Computed values

According to DFT-r2SCAN, Ti2Pt2InBi (I-42d) (at 600 K) has a lattice thermal conductivity along the a axis within a single 100 nm grain of 2.4 W/(m·K), a lattice contribution to the thermal conductivity along b within one grain of size 100 nm of 2.4 W/(m·K) and a c-axis lattice thermal conductivity of a single 100 nm grain of 2.2 W/(m·K).
At the r2SCAN+rVV10 level, TlHoS₂ (R3̄m) (evaluated at temperature T = 300 K) shows a lattice thermal conductivity along the a axis within a single 100 nm grain of 2.0 W/(m·K), a lattice contribution to the thermal conductivity along b within one grain of size 100 nm of 2.0 W/(m·K) and a c-axis lattice thermal conductivity of a single 100 nm grain of 0.89 W/(m·K).
At the r2SCAN+rVV10 level, Lu₂CAt₂ (P3̄m1) (evaluated at temperature T = 600 K) shows a lattice thermal conductivity along the a axis within a single 100 nm grain of 1.9 W/(m·K), a lattice contribution to the thermal conductivity along b within one grain of size 100 nm of 1.9 W/(m·K) and a c-axis lattice thermal conductivity of a single 100 nm grain of 0.25 W/(m·K).
At the r2SCAN+rVV10 level, RbMgScCl₆ (P3̄1c) (evaluated at temperature T = 300 K) shows a lattice thermal conductivity along the a axis within a single 100 nm grain of 0.91 W/(m·K), a lattice contribution to the thermal conductivity along b within one grain of size 100 nm of 0.91 W/(m·K) and a c-axis lattice thermal conductivity of a single 100 nm grain of 0.38 W/(m·K).
According to r2SCAN+rVV10, YSb₃S₆ (P2₁/m) (evaluated at temperature T = 300 K) has a lattice thermal conductivity along the a axis within a single 100 nm grain of 0.70 W/(m·K), a lattice contribution to the thermal conductivity along b within one grain of size 100 nm of 2.5 W/(m·K) and a c-axis lattice thermal conductivity of a single 100 nm grain of 0.57 W/(m·K).
At the r2SCAN+rVV10 level, Ca₆N₂Te₃ (R3̄c) (evaluated at temperature T = 300 K) shows a lattice thermal conductivity along the a axis within a single 100 nm grain of 1.5 W/(m·K), a lattice contribution to the thermal conductivity along b within one grain of size 100 nm of 1.5 W/(m·K) and a c-axis lattice thermal conductivity of a single 100 nm grain of 2.7 W/(m·K).
According to DFT-r2SCAN, Ba2Y2O5 (C2/m) (at 300 K) has a lattice thermal conductivity along the a axis within a single 100 nm grain of 3.1 W/(m·K), a lattice contribution to the thermal conductivity along b within one grain of size 100 nm of 3.3 W/(m·K) and a c-axis lattice thermal conductivity of a single 100 nm grain of 2.4 W/(m·K).
At the DFT-r2SCAN level, CdZn₂O₃ (Cc) (evaluated at temperature T = 300 K) shows a lattice thermal conductivity along the a axis within a single 100 nm grain of 6.4 W/(m·K), a lattice contribution to the thermal conductivity along b within one grain of size 100 nm of 5.4 W/(m·K) and a c-axis lattice thermal conductivity of a single 100 nm grain of 6.4 W/(m·K).
At the r2SCAN+rVV10 level, PdO2 (R-3m) (at 600 K) shows a lattice thermal conductivity along the a axis within a single 100 nm grain of 70 W/(m·K), a lattice contribution to the thermal conductivity along b within one grain of size 100 nm of 70 W/(m·K) and a c-axis lattice thermal conductivity of a single 100 nm grain of 1.8 W/(m·K).
According to DFT-r2SCAN, Sr2MgRhO6 (I4/m) (at 300 K) has a lattice thermal conductivity along the a axis within a single 100 nm grain of 2.3 W/(m·K), a lattice contribution to the thermal conductivity along b within one grain of size 100 nm of 2.3 W/(m·K) and a c-axis lattice thermal conductivity of a single 100 nm grain of 2.5 W/(m·K).
According to DFT-r2SCAN, LiPr₂(CN₂)₂F₃ (C2/c) (evaluated at temperature T = 300 K) has a lattice thermal conductivity along the a axis within a single 100 nm grain of 1.9 W/(m·K), a lattice contribution to the thermal conductivity along b within one grain of size 100 nm of 1.9 W/(m·K) and a c-axis lattice thermal conductivity of a single 100 nm grain of 1.9 W/(m·K).
At the r2SCAN+U level, BiCoIrO₆ (P4₂nm) (evaluated at temperature T = 600 K) shows a lattice thermal conductivity along the a axis within a single 100 nm grain of 3.6 W/(m·K), a lattice contribution to the thermal conductivity along b within one grain of size 100 nm of 3.6 W/(m·K) and a c-axis lattice thermal conductivity of a single 100 nm grain of 3.3 W/(m·K).
At the r2SCAN+rVV10 level, La₂TeS₂ (P3̄m1) (evaluated at temperature T = 600 K) shows a lattice thermal conductivity along the a axis within a single 100 nm grain of 1.7 W/(m·K), a lattice contribution to the thermal conductivity along b within one grain of size 100 nm of 1.7 W/(m·K) and a c-axis lattice thermal conductivity of a single 100 nm grain of 1.9 W/(m·K).
At the DFT-r2SCAN level, calcium thiocyanate (C2/c) (evaluated at temperature T = 300 K) shows a lattice contribution to the thermal conductivity along b within one grain of size 100 nm of 1.4 W/(m·K).
According to DFT-r2SCAN, wurtzite gallium monophosphide (evaluated at temperature T = 600 K) has a lattice thermal conductivity along the a axis within a single 100 nm grain of 15 W/(m·K), a lattice contribution to the thermal conductivity along b within one grain of size 100 nm of 15 W/(m·K) and a c-axis lattice thermal conductivity of a single 100 nm grain of 13 W/(m·K).
According to DFT-r2SCAN, Ca₂BN₂H (Pnma) (evaluated at temperature T = 600 K) has a lattice thermal conductivity along the a axis within a single 100 nm grain of 1.5 W/(m·K), a lattice contribution to the thermal conductivity along b within one grain of size 100 nm of 3.1 W/(m·K) and a c-axis lattice thermal conductivity of a single 100 nm grain of 1.3 W/(m·K).
According to DFT-r2SCAN, AgIrF₅ (C2/c) (evaluated at temperature T = 300 K) has a lattice thermal conductivity along the a axis within a single 100 nm grain of 1.1 W/(m·K), a lattice contribution to the thermal conductivity along b within one grain of size 100 nm of 0.39 W/(m·K) and a c-axis lattice thermal conductivity of a single 100 nm grain of 0.83 W/(m·K).
At the DFT-r2SCAN level, Ag2In2SiS6 (Cc) (at 300 K) shows a lattice thermal conductivity along the a axis within a single 100 nm grain of 0.46 W/(m·K), a lattice contribution to the thermal conductivity along b within one grain of size 100 nm of 0.38 W/(m·K) and a c-axis lattice thermal conductivity of a single 100 nm grain of 0.48 W/(m·K).
According to DFT-r2SCAN, Ce3ZnAlS7 (P63) (at 300 K) has a lattice thermal conductivity along the a axis within a single 100 nm grain of 1.0 W/(m·K), a lattice contribution to the thermal conductivity along b within one grain of size 100 nm of 1.0 W/(m·K) and a c-axis lattice thermal conductivity of a single 100 nm grain of 1.5 W/(m·K).
According to DFT-r2SCAN, KGd₂CuS₄ (Cmcm) (evaluated at temperature T = 600 K) has a lattice thermal conductivity along the a axis within a single 100 nm grain of 1.7 W/(m·K), a lattice contribution to the thermal conductivity along b within one grain of size 100 nm of 0.77 W/(m·K) and a c-axis lattice thermal conductivity of a single 100 nm grain of 0.92 W/(m·K).
According to DFT-r2SCAN, Na₂Cu₂TeO₆ (C2/m) (evaluated at temperature T = 600 K) has a lattice thermal conductivity along the a axis within a single 100 nm grain of 2.5 W/(m·K), a lattice contribution to the thermal conductivity along b within one grain of size 100 nm of 4.3 W/(m·K) and a c-axis lattice thermal conductivity of a single 100 nm grain of 1.6 W/(m·K).
According to DFT-r2SCAN, LaYbS₃ (Pnma) (evaluated at temperature T = 300 K) has a lattice thermal conductivity along the a axis within a single 100 nm grain of 1.4 W/(m·K), a lattice contribution to the thermal conductivity along b within one grain of size 100 nm of 1.1 W/(m·K) and a c-axis lattice thermal conductivity of a single 100 nm grain of 1.1 W/(m·K).
According to DFT-r2SCAN, AgZnAlF₆ (P3̄1c) (evaluated at temperature T = 300 K) has a lattice thermal conductivity along the a axis within a single 100 nm grain of 1.8 W/(m·K), a lattice contribution to the thermal conductivity along b within one grain of size 100 nm of 1.8 W/(m·K) and a c-axis lattice thermal conductivity of a single 100 nm grain of 0.88 W/(m·K).
At the r2SCAN+rVV10 level, CuIn3P2Te2 (P-4m2) (at 300 K) shows a lattice thermal conductivity along the a axis within a single 100 nm grain of 5.9 W/(m·K), a lattice contribution to the thermal conductivity along b within one grain of size 100 nm of 5.9 W/(m·K) and a c-axis lattice thermal conductivity of a single 100 nm grain of 2.9 W/(m·K).
At the DFT-r2SCAN level, Cu₃MnSe₂S₂ (C2) (evaluated at temperature T = 300 K) (remark: metallic, and in good metals electrons carry most of the heat; the lattice part leaves out scattering by electrons, so may be too high) shows a lattice thermal conductivity along the a axis within a single 100 nm grain of 2.4 W/(m·K), a lattice contribution to the thermal conductivity along b within one grain of size 100 nm of 2.1 W/(m·K) and a c-axis lattice thermal conductivity of a single 100 nm grain of 2.2 W/(m·K).
At the r2SCAN+U+rVV10 level, InCrCl₆ (C2) (evaluated at temperature T = 600 K) shows a lattice thermal conductivity along the a axis within a single 100 nm grain of 1.7 W/(m·K), a lattice contribution to the thermal conductivity along b within one grain of size 100 nm of 1.6 W/(m·K) and a c-axis lattice thermal conductivity of a single 100 nm grain of 0.54 W/(m·K).
At the DFT-r2SCAN level, Ca₁₀(PO₄)₆Se (P3̄) (evaluated at temperature T = 300 K) shows a lattice thermal conductivity along the a axis within a single 100 nm grain of 1.1 W/(m·K) and a lattice contribution to the thermal conductivity along b within one grain of size 100 nm of 1.1 W/(m·K).
According to r2SCAN+U, AlMoO₃ (P2₁/m) (evaluated at temperature T = 600 K) has a lattice thermal conductivity along the a axis within a single 100 nm grain of 6.6 W/(m·K), a lattice contribution to the thermal conductivity along b within one grain of size 100 nm of 14 W/(m·K) and a c-axis lattice thermal conductivity of a single 100 nm grain of 4.1 W/(m·K).
At the r2SCAN+rVV10 level, Sr₂GaSbSe₅ (Cmc2₁) (evaluated at temperature T = 600 K) shows a lattice thermal conductivity along the a axis within a single 100 nm grain of 1.0 W/(m·K), a lattice contribution to the thermal conductivity along b within one grain of size 100 nm of 0.41 W/(m·K) and a c-axis lattice thermal conductivity of a single 100 nm grain of 0.48 W/(m·K).
According to DFT-r2SCAN, CaGaIrO₆ (P3̄1c) (evaluated at temperature T = 300 K) has a lattice thermal conductivity along the a axis within a single 100 nm grain of 3.5 W/(m·K), a lattice contribution to the thermal conductivity along b within one grain of size 100 nm of 3.5 W/(m·K) and a c-axis lattice thermal conductivity of a single 100 nm grain of 2.0 W/(m·K).
According to r2SCAN+U, Eu₂MnSi₂O₇ (P4̄2₁m) (evaluated at temperature T = 300 K) has a lattice thermal conductivity along the a axis within a single 100 nm grain of 0.94 W/(m·K), a lattice contribution to the thermal conductivity along b within one grain of size 100 nm of 0.94 W/(m·K) and a c-axis lattice thermal conductivity of a single 100 nm grain of 0.77 W/(m·K).
According to DFT-r2SCAN, La₂CuRhO₆ (R3̄) (evaluated at temperature T = 300 K) has a lattice thermal conductivity along the a axis within a single 100 nm grain of 1.6 W/(m·K), a lattice contribution to the thermal conductivity along b within one grain of size 100 nm of 1.6 W/(m·K) and a c-axis lattice thermal conductivity of a single 100 nm grain of 1.4 W/(m·K).